Calculated properties

When V4MnRu3 (space group P4/mmm) is calculated with r2SCAN, the ⟨ε2^inter⟩ (800–2500 nm) is 37.

When tetragonal Ir4RuTi5 (space group P4/mmm) is calculated with r2SCAN, the ⟨ε2^inter⟩ (800–2500 nm) is 26.

We ran r2SCAN on Hf6IrIn2 (space group P-62m) and found that its ⟨ε2^inter⟩ (800–2500 nm) is 28.

We ran r2SCAN on ZrHg2In (space group P4/mmm) and found that its ⟨ε2^inter⟩ (800–2500 nm) is 21.

When orthorhombic La4AsP2S (space group Imma) is calculated with r2SCAN+rVV10, the ⟨ε2^inter⟩ (800–2500 nm) is 0.57.

When CaPd8Ga4 (space group I4/mmm) is calculated with r2SCAN, the ⟨ε2^inter⟩ (800–2500 nm) is 44.

When rhombohedral Ru4HfY3 (space group R-3m) is calculated with r2SCAN, the ⟨ε2^inter⟩ (800–2500 nm) is 14.

When tetragonal Ir2ZrHfCa (space group I-4m2) is calculated with r2SCAN, the ⟨ε2^inter⟩ (800–2500 nm) is 20.

We ran r2SCAN on Ba2MgReN4 (space group P21/m) and found that its ⟨ε2^inter⟩ (800–2500 nm) is 4.2.

We ran r2SCAN on orthorhombic Al3Nd2Ge4 (space group Cmce) and found that its ⟨ε2^inter⟩ (800–2500 nm) is 42.

When tetragonal AuFeTi2 (space group P4/mmm) is calculated with r2SCAN, the ⟨ε2^inter⟩ (800–2500 nm) is 36.

When orthorhombic PdSiTe4 (space group Cmc2_1) is calculated with r2SCAN+rVV10, the ⟨ε2^inter⟩ (800–2500 nm) is 29.

When Dy7Co4InGe12 (space group P4/m) is calculated with r2SCAN, the ⟨ε2^inter⟩ (800–2500 nm) is 27.

We ran r2SCAN on tetragonal AuIr2Ti2 (space group P4/mbm) and found that its ⟨ε2^inter⟩ (800–2500 nm) is 36.

We ran r2SCAN on trigonal Zr2O (space group P312) and found that its ⟨ε2^inter⟩ (800–2500 nm) is 28.

We ran r2SCAN on Ca3ScHf2P6 (space group C2/m) and found that its ⟨ε2^inter⟩ (800–2500 nm) is 9.9.

We ran r2SCAN on monoclinic Au2Pd3Mg4 (space group C2/m) and found that its ⟨ε2^inter⟩ (800–2500 nm) is 34.

We ran r2SCAN on orthorhombic RhScSi (space group Pnma) and found that its ⟨ε2^inter⟩ (800–2500 nm) is 29.

We ran r2SCAN on orthorhombic SnAl2Pt2RhY3 (space group Amm2) and found that its ⟨ε2^inter⟩ (800–2500 nm) is 26.

We ran r2SCAN on TiNbMn4 (space group R3m) and found that its ⟨ε2^inter⟩ (800–2500 nm) is 41.

We ran r2SCAN on tetragonal RhCoTi2 (space group P4/mmm) and found that its ⟨ε2^inter⟩ (800–2500 nm) is 38.

We ran r2SCAN on monoclinic Al4Ga3Ta2 (space group C2/m) and found that its ⟨ε2^inter⟩ (800–2500 nm) is 23.

When orthorhombic Sn3AgSr (space group Cmcm) is calculated with r2SCAN, the ⟨ε2^inter⟩ (800–2500 nm) is 19.

When tetragonal Zn2Rh4TiSi (space group P4/mmm) is calculated with r2SCAN, the ⟨ε2^inter⟩ (800–2500 nm) is 20.

When tetragonal CuPtPdNi (space group P4mm) is calculated with r2SCAN, the ⟨ε2^inter⟩ (800–2500 nm) is 50.

When monoclinic Y2Sb2O (space group C2/m) is calculated with r2SCAN+rVV10, the ⟨ε2^inter⟩ (800–2500 nm) is 6.8.

When hexagonal PdNiLa2As2 (space group P-6m2) is calculated with r2SCAN, the ⟨ε2^inter⟩ (800–2500 nm) is 12.

We ran r2SCAN on hexagonal CuPtLa (space group P-6m2) and found that its ⟨ε2^inter⟩ (800–2500 nm) is 31.

We ran r2SCAN on trigonal PtNpPH (space group P3m1) and found that its ⟨ε2^inter⟩ (800–2500 nm) is 16.

We ran r2SCAN on tetragonal Mn2CeSi2 (space group I4/mmm) and found that its ⟨ε2^inter⟩ (800–2500 nm) is 21.

When hexagonal Ir3NdB2 (space group P6/mmm) is calculated with r2SCAN, the ⟨ε2^inter⟩ (800–2500 nm) is 27.

We ran r2SCAN on monoclinic TiZrCa2As4 (space group P2/m) and found that its ⟨ε2^inter⟩ (800–2500 nm) is 16.